Within DFT (r2SCAN), TiMoAl<sub>6</sub> (P4/mmm) is found to have a volume of the unit cell of 121.1 Å³ and a number of formula units Z of 1.

tetragonal La<sub>2</sub>CoO<sub>4</sub> (I4/mmm) was studied in MACE-MPA-0 (machine-learned potential), where its unit cell volume equals 192.7 Å³ and its number of formula units Z equals 2.

Within DFT (r2SCAN), Zr<sub>2</sub>WRu<sub>5</sub>B<sub>2</sub> (P4/mbm) is found to have a unit cell volume of 272.4 Å³ and a number of formula units Z of 2.

Co<sub>2</sub>Al<sub>13</sub>Cd (Amm2) was studied in CHGNet 0.3.0 (machine-learned potential) (remark: doubtful: it relaxed to a cell whose proportions differ from the given one's by over 8%), where its unit cell volume (Z = 2) equals 543.6 Å³.

cotunnite-type barium bromide was studied in r2SCAN0, where its cell volume V (Z = 4) equals 412.3 Å³.

Within optB86b-vdW, ZrS (zirconium monosulfide) (Cmcm) is found to have a unit cell volume (8 atoms) of 140.0 Å³.

Within DFT (PBEsol), Hg8SeTe7 (P-4m2) is found to have a unit cell volume of 540.1 Å³ and a number of atoms in the cell of 16.

Within DFT (r2SCAN), NbO(AsO4) (Cc) is found to have a unit cell volume (28 atoms) of 384.4 Å³.

CsInO2 (R-3m) was studied in PBEsol+D3, where its cell volume (hexagonal axes) equals 197.4 Å³ and its number of formula units Z equals 3.

Within DFT-LDA, LaIrAl<sub>6</sub> (P4/mmm) is found to have a volume of the unit cell of 150.3 Å³ and a number of atoms in the cell of 8.

BaAgInSn<sub>2</sub> (Imm2) was studied in GAM, where its volume of the conventional unit cell equals 313.9 Å³ and its number of atoms in the cell equals 10.

C12H8P8 (P-1) was studied in r2SCAN+rVV10, where its unit cell volume (Z = 2) equals 775.0 Å³.

Ru<sub>7</sub>Nb<sub>3</sub>O<sub>20</sub> (P2/c) was studied in DFT (r2SCAN), where its unit-cell volume (Z = 2) equals 647.4 Å³.

TaRuN2 (Pmm2) was studied in optPBE-vdW, where its cell volume V (4 atoms) equals 45.02 Å³.

Sc3Hf2AlRh6 (Immm) was studied in SevenNet-l3i5 (machine-learned potential) (remark: doubtful: it relaxed to a cell whose proportions differ from the given one's by over 8%), where its cell volume V equals 398.2 Å³, its number of formula units Z equals 2 and its volume per atom equals 16.59 Å³.

La2MnPd3Sb4 (P-4m2) was studied in DFT (r2SCAN), where its unit cell volume (Z = 1) equals 232.1 Å³.

Within revPBE+D3, pyrite-type RhSe2 (Pa-3) is found to have a volume of the conventional unit cell (12 atoms) of 213.8 Å³.

Within rev-vdW-DF2, VSnHfSe<sub>6</sub> (P3m1) is found to have a volume of the conventional unit cell (Z = 1) of 213.5 Å³ and a volume per atom of 23.72 Å³.

Within rSCAN, TaNbNi<sub>6</sub> (Pmm2) is found to have a unit cell volume of 95.88 Å³ and a number of formula units Z of 1.

Within r2SCAN+rVV10, YCuAlP (P-4m2) is found to have a unit cell volume of 1463 Å³ and a number of atoms in the cell of 80.

Within DFT (r2SCAN), Ca<sub>4</sub>IrIn (F-43m) is found to have a cell volume V of 2789 Å³ and a number of formula units Z of 16.

Hg<sub>4</sub>STe<sub>3</sub> (C2/m) was studied in DFT (r2SCAN), where its unit-cell volume equals 425.8 Å³ and its number of formula units Z equals 2.

Within hybrid DFT (HSE06), Cs<sub>2</sub>Na<sub>2</sub>HfTe<sub>4</sub> (C222) is found to have a volume of the unit cell of 817.0 Å³ and a number of atoms in the cell of 18.

MoReS<sub>4</sub> (Pm) was studied in PBE+D3(BJ), where its volume of the conventional unit cell (6 atoms) equals 102.2 Å³.

Ba4IrI2Br (P2/m) was studied in r2SCAN+rVV10, where its unit cell volume equals 315.7 Å³, its number of formula units Z equals 1 and its volume per atom equals 39.46 Å³.

VSe<sub>2</sub> (vanadium diselenide) (P4<sub>2</sub>/mnm) was studied in DFT (PBEsol), where its unit cell volume (Z = 2) equals 117.2 Å³.

HgSc2Zr (P4/mmm) was studied in DFT (PBEsol), where its cell volume (Z = 1) equals 86.97 Å³.

Within DFT (r2SCAN), SrLaAuSi3 (Fmmm) is found to have a conventional cell volume of 1098 Å³ and a number of formula units Z of 8.

RuSi (ruthenium monosilicide) (P4/nmm) was studied in DFT (r2SCAN), where its unit cell volume (4 atoms) equals 52.74 Å³.

NiS<sub>2</sub> (nickel disulfide) (P-3m1) was studied in rev-vdW-DF2, where its unit cell volume equals 45.32 Å³, its number of formula units Z equals 1 and its volume per atom equals 15.11 Å³.

Zn<sub>3</sub>FeB<sub>6</sub>O<sub>13</sub> (Cm) was studied in r2SCAN+U, where its cell volume V equals 418.6 Å³ and its number of formula units Z equals 2.

SnGeBi<sub>2</sub>Se<sub>5</sub> (R3m) was studied in DFT-LDA, where its unit cell volume (hexagonal axes, 27 atoms) equals 726.4 Å³ and its volume per atom equals 26.90 Å³.